DFT results

HSE06 run on PbMn13SeS13 (R3, rhombohedral) finished: magnetic moment = 0.00 μB/formula unit
r²SCAN run on Li2Ba4Si4O12Te (I-42m, tetragonal) finished: magnetic moment = 0.00 μB per formula unit
r2SCAN+rVV10 run on SiB3N3H4 (Cm, monoclinic) finished: total magnetic moment per formula unit = 0.00 μB
r2SCAN+rVV10 run on K2NiO3 (Immm, orthorhombic) finished: total spin moment = 0.00 μB per formula unit
r2SCAN+rVV10 run on Bi4O5S (C2/m, monoclinic) finished: net magnetic moment = 0.00 μB per formula unit
r2SCAN+rVV10 run on CaB3C3 (P-62m, hexagonal) finished: net moment per formula unit = 0.00 μB
r2SCAN+rVV10 run on GeSeS (Pmm2, orthorhombic) finished: total magnetic moment = 0.00 μB per formula unit
r2SCAN+U run on Na2BaMnF6 (R3, rhombohedral) finished: total magnetic moment = 5.0 μB per formula unit
PBEsol run on HfSiS (I4/mmm, tetragonal) finished: magnetic moment per formula unit = 0.00 μB
PBEsol+U+SOC run on EuAs2O4I (P4/mmm, tetragonal) (remark: another spin order may be lower) finished: M_tot per f.u. = 5.97 μB
r²SCAN run on Ag3Hg(PO4)2 (C2/m, monoclinic) (remark: the magnetic order is undecided) finished: total magnetic moment = 1.00 μB per formula unit
r²SCAN run on RbCr2PaO8 (C2/m, monoclinic) finished: magnetic moment per formula unit = 2.00 μB
PBEsol run on HfVSi4C6 (Cm) (remark: another spin order may be lower) finished: total magnetic moment = 0.87 μB/formula unit
LDA run on TiMoPt4Ag2 (P-4m2) (remark: another spin order may be lower) finished: magnetic moment = 2.74 μB per formula unit
r2SCAN+U run on MgFe3O(PO4)3 (P21/m) finished: net moment per formula unit = 5.0 μB
r²SCAN run on Sr2PdIn3 (Cm) finished: magnetic moment = 0.00 μB/formula unit
PBEsol run on Co3AgAl4 (P3m1, trigonal) (remark: another spin order may be lower) finished: M_tot per f.u. = 3.60 μB
r²SCAN run on Sr2IrZnGe6 (P4mm, tetragonal) finished: magnetic moment = 0.00 μB/formula unit
PBEsol run on LiPd2Al4 (R-3m) finished: net magnetic moment = 0.00 μB per formula unit
PBE run on Pb2RuSnO6 (P4/mmm, tetragonal) (remark: another spin order may be lower) finished: total magnetic moment = 1.53 μB per formula unit
PBE run on LuTaRu2 (Fm-3m, cubic) finished: total magnetic moment = 0.00 μB/formula unit
r2SCAN+rVV10 run on Li3SbSe4 (Pna21) finished: total magnetic moment = 0.00 μB/formula unit
r²SCAN run on Ca3Ag4Si3 (P21/c, monoclinic) finished: total magnetic moment = 0.00 μB/formula unit
r²SCAN run on In2GeO2 (C2/m, monoclinic) finished: total spin moment = 0.00 μB/formula unit
r²SCAN run on BaLu2O4 (Pnma, orthorhombic) finished: magnetic moment per formula unit = 0.00 μB
r²SCAN run on Ta2VRe2 (Cmcm, orthorhombic) finished: total magnetic moment = 0.00 μB per formula unit
LAK run on AgRh (P4/mmm, tetragonal) (remark: another spin order may be lower) finished: magnetic moment = 1.17 μB/formula unit
MS-B86bl run on EuCd2Sb2 (P-3m1) finished: magnetic moment per formula unit = 6.98 μB
PBEsol+SOC run on FePt4 (I4/m, tetragonal) finished: total spin moment = 3.80 μB per formula unit
r2SCAN+rVV10 run on NaOsTeO6 (P2/c, monoclinic) finished: total magnetic moment = 0.00 μB/formula unit
r²SCAN run on CaRuSiSe5 (P1, triclinic) finished: net magnetic moment = 0.00 μB/formula unit
r2SCAN+rVV10 run on AgIn3Se5 (P1, triclinic) finished: net magnetic moment = 0.00 μB per formula unit